We ran DFT-r2SCAN on Ta4NbB6 (Cmmm, No. 65) and found that its energy of formation is -0.86 eV/atom.
When Sc3Ir (Immm, No. 71) is calculated with DFT-r2SCAN, the permittivity at 633 nm (ε1) is 0.84 and the permittivity at 633 nm (ε2) is 17.